Computed values

r²SCAN+rVV10 run on FrK5Br6 (C2/m) finished: effective mass of holes in a direction inclined at 2° to [101] = 3.2 mₑ, b-axis hole mass mh,b = 4.7 mₑ, effective mass of holes in a direction inclined at 2° to [10−1] = 10 mₑ
r²SCAN+rVV10 run on trigonal RbCuGa2Cl8 (rubidium copper gallium chloride) (#147) finished: hole effective mass in the ab plane = 37 mₑ, hole effective mass along c = 27 mₑ
r²SCAN+rVV10 run on monoclinic Cu2(NO3)4·5H2O (#15) finished: b-axis hole mass mh,b = 1.4 mₑ
r2SCAN meta-GGA run on orthorhombic LiMgPaS4 (lithium magnesium protactinium sulfide) (#74) finished: hole effective mass along c = 1.1 mₑ, hole mass along the a-axis = 1.9 mₑ, b-axis hole mass mh,b = 3.1 mₑ
r²SCAN+U run on monoclinic Na2MgMnF6 (sodium magnesium manganese fluoride) (#14) finished: b-axis hole mass mh,b = 14 mₑ
r2SCAN meta-GGA run on trigonal Rb3YSb2O6 (#164) finished: hole effective mass in the ab plane = 1.1 mₑ, hole effective mass along c = 1.5 mₑ
r²SCAN+rVV10 run on C6H6O6U (Pnnm) finished: hole effective mass along c = 1.6 mₑ, hole mass along the a-axis = 39 mₑ, b-axis hole mass mh,b = 40 mₑ
r²SCAN+rVV10 run on CsMgCl3 (P63/mmc) finished: hole effective mass in the ab plane = 2.2 mₑ, hole effective mass along c = 2.6 mₑ